First-principles data

With DFT-LDA, we obtain for a two-dimensional (2D) nanosheet of rhombohedral MoS2 (2 ML) an energy of cleavage of 0.21 J m-2.

Calculations on ScAlN2 (space group P-6m2, hexagonal) with r2SCAN meta-GGA yield a lowest Γ-point phonon frequency excluding acoustic modes (imaginary reported as negative) of -136.2 1/cm.